Calculated properties

* CrAlLa$_{3}$S$_{7}$ (P2$_{1}$), at 600 K: DFT (r2SCAN) κ$_{lat}$ 0.65 W/m·K, κ$_{L}$ (isotopically pure) 0.65 W/m·K, lattice thermal conductivity at a grain size of 100 nm 0.60 W/m·K, lattice thermal diffusivity α$_{L}$ 0.37 mm²/s, isochoric heat capacity Cv 1.76 MJ/(m³ K), anharmonic linewidth/frequency (heat-capacity-weighted, %) 7.3
* Zn$_{2}$Ni$_{5}$Ce$_{2}$ (R-3m): DFT (r2SCAN) lightness in the CIE L*a*b* color space 82, CIELAB a* 1, CIE 1976 b* coordinate 3, CIE 1976 a,b chroma 3
* AgCuSO4 (I-4): hybrid DFT (HSE06) electronic dielectric constant 3.11, n 1.76, birefringence 0.035, reflectance R (hν < E$_{g}$) 0.076, electronic part of the polarisability (α$_{el}$) 9.20 Å³ per formula unit
* C$_{16}$H$_{14}$O$_{5}$ (P-1): r2SCAN+rVV10 E$_{hull}$ 265 meV per atom, E$_{coh}$ 5.09 eV atom⁻¹, crystal density 1.51 g cm⁻³
* Ga$_{2}$Y$_{10}$TeS$_{7}$ (Pm): DFT (PBEsol) incompressibility 85 GPa
* K$_{2}$S$_{5}$ (P2$_{1}$2$_{1}$2$_{1}$): r2SCAN + spin-orbit coupling E$_{g}$ (r2SCAN+SOC) 1.94 eV
* Sn$_{2}$AgLi$_{2}$ (I4$_{1}$/amd), electron carriers: r2SCAN + spin-orbit coupling (remark: The undoped crystal's own electrons and holes change the coefficient by 10 μV/K or more up to 10²¹ per cm³ at 300 K, up to 10²¹ at 600 K and up to 10²¹ at 900 K, and the second set's often at heavier doping and lower temperature too. Those values, of which some even have their sign reversed, hang on the overlap, and on giving electrons and holes the same relaxation time. r2SCAN can close a real gap) Seebeck coefficient α for a doping density of 1e+18/cm³ at 600 K 10 uV/K, Seebeck coefficient α for a doping density of 1e+19/cm³ at 600 K 10 uV/K, Seebeck coefficient α for a doping density of 1e+20/cm³ at 600 K 10 uV/K, Seebeck coefficient α for a doping density of 1e+21/cm³ at 600 K 10 uV/K
* CaY2ScBi4 (P2/m): r2SCAN+rVV10 Bader volume averaged over Ca sites 14.6 Å3, Bader volume averaged over Y sites 17.6 Å3, Bader volume averaged over Sc sites 13.4 Å3, Bader volume averaged over Bi sites 45.2 Å3
* RuCs$_{4}$O$_{4}$ (C2/m): r2SCAN+rVV10 E$_{hull}$ 0.0 meV per atom, E$_{coh}$ 3.78 eV atom⁻¹, crystal density 5.41 g cm⁻³
* Nb0.5Gd0.5B2 (P6/mmm), random alloy: DFT (r2SCAN) enthalpy of formation -0.66 eV atom⁻¹
* CrRh2O6 (P42/mnm): DFT (r2SCAN) real part of the relative permittivity at 633 nm 5.6, ε″(633 nm) 3.3
* Y$_{2}$BaO$_{2}$ (I4/mmm): SevenNet-0 (machine-learned potential) (remark: doubtful: it relaxed to a cell whose proportions differ from the given one's by over 8%) frequency of the lowest Γ-point optical mode (negative values denote imaginary frequencies) 24.80 cm^-1
* Y$_{2}$SiSe(001) slab (I4$_{1}$/amd), 8.6 Å film: DFT (r2SCAN) work function φ 3.61 eV
* KZn₄(BO₃)₃ (#13), at 300 K: DFT (r2SCAN) cubic anharmonic force as a percentage of the harmonic force at classical thermal displacements 16
* SrMgFe4O7 (Cc): r2SCAN+U incompressibility 105 GPa
* Sr$_{2}$Si$_{5}$N$_{8}$ (Pmn2$_{1}$): r2SCAN+U, at the ground state's structure estimated E$_{C}$ − E_5d(Ce³⁺) 1.40 eV